DFT results

r2SCAN meta-GGA gives tetragonal Pd5CuAu2 in I4/mmm, #139 an energy above hull of 8 meV/atom, a cohesive energy of 3.98 eV/atom, a states at Fermi level of 0.77 per eV per atom, an unenhanced Sommerfeld coefficient of 14.56 mJ/(mol K²), a density of 13.54 g/cm³ and a formation energy with spin-orbit coupling of -0.086 eV/atom.
r2SCAN meta-GGA gives rhombohedral Y4MgZn2Ga in R-3m, #166 an energy above hull of 36 meV/atom, a cohesive energy of 3.39 eV/atom, a states at Fermi level of 0.80 per eV per atom, an unenhanced Sommerfeld coefficient of 15.04 mJ/(mol K²) and a density of 5.06 g/cm³.
r2SCAN meta-GGA gives Ca2NiAuN in P4/mmm an energy above hull of 23 meV/atom, a cohesive energy of 4.18 eV/atom, a states at Fermi level of 0.39 per eV per atom, an unenhanced Sommerfeld coefficient of 4.60 mJ/(mol K²) and a density of 6.50 g/cm³.
r2SCAN meta-GGA predicts that LaPdCuAu in R3m has an energy above hull of 71 meV/atom, a cohesive energy of 4.44 eV/atom, a states at Fermi level of 0.35 per eV per atom, an unenhanced Sommerfeld coefficient of 3.32 mJ/(mol K²), a density of 10.08 g/cm³ and a formation energy with spin-orbit coupling of -0.613 eV/atom.
r2SCAN+rVV10 predicts that monoclinic BaZnInBi2 in C2/m, #12 has an energy above hull of 120 meV/atom, a cohesive energy of 2.73 eV/atom, a states at Fermi level of 0.26 per eV per atom, an unenhanced Sommerfeld coefficient of 3.00 mJ/(mol K²), a density of 7.39 g/cm³ and a formation energy with spin-orbit coupling of -0.396 eV/atom.
r2SCAN meta-GGA gives orthorhombic ScMgPt in Cmcm, #63 an energy above hull of 9 meV/atom, a cohesive energy of 4.75 eV/atom, a states at Fermi level of 0.61 per eV per atom, an unenhanced Sommerfeld coefficient of 4.32 mJ/(mol K²), a density of 7.85 g/cm³ and a formation energy with spin-orbit coupling of -0.930 eV/atom.
r2SCAN meta-GGA gives Ba3Pt2Au in Cmmm an energy above hull of 50 meV/atom, a cohesive energy of 4.29 eV/atom, a states at Fermi level of 0.34 per eV per atom, an unenhanced Sommerfeld coefficient of 4.80 mJ/(mol K²), a density of 9.53 g/cm³ and a formation energy with spin-orbit coupling of -0.746 eV/atom.
r2SCAN meta-GGA gives InGa5 in P4/mmm an energy above hull of 135 meV/atom, a cohesive energy of 2.63 eV/atom, a states at Fermi level of 0.38 per eV per atom, an unenhanced Sommerfeld coefficient of 5.34 mJ/(mol K²) and a density of 6.66 g/cm³.
r2SCAN meta-GGA predicts that tetragonal NdNiSb2 in P4/nmm, #129 (remark: 4f levels left out) has an energy above hull of 44 meV/atom, a states at Fermi level of 0.57 per eV per atom, an unenhanced Sommerfeld coefficient of 5.36 mJ/(mol K²), a density of 7.86 g/cm³ and a formation energy with spin-orbit coupling of -0.804 eV/atom.
r2SCAN+rVV10 gives monoclinic Nb2PtSe2S4 in C2/m, #12 an energy above hull of 44 meV/atom, a cohesive energy of 5.07 eV/atom, a states at Fermi level of 0.16 per eV per atom, an unenhanced Sommerfeld coefficient of 3.42 mJ/(mol K²), a density of 5.97 g/cm³ and a formation energy with spin-orbit coupling of -0.915 eV/atom.
r2SCAN meta-GGA predicts that CaNi2Ga in R-3m has an energy above hull of 8 meV/atom, a cohesive energy of 3.93 eV/atom, a states at Fermi level of 0.63 per eV per atom, an unenhanced Sommerfeld coefficient of 5.96 mJ/(mol K²) and a density of 5.29 g/cm³.
r2SCAN+rVV10 predicts that monoclinic RuIrBi6 in C2/m, #12 has an energy above hull of 68 meV/atom, a cohesive energy of 3.66 eV/atom, a states at Fermi level of 0.89 per eV per atom, an unenhanced Sommerfeld coefficient of 16.72 mJ/(mol K²), a density of 11.36 g/cm³ and a formation energy with spin-orbit coupling of 0.086 eV/atom.